First-principles data

r²SCAN+U+rVV10 predicts that Cu₂MgO₄ in I4₁/amd, #141 has a mean atomic volume of 11.0 Å³ per atom. HSE06+D3 predicts that an atomically thin sheet of HfPt₃S₈ in C2/m, #12 (1L) has a theoretical bandgap energy of 2.01 eV.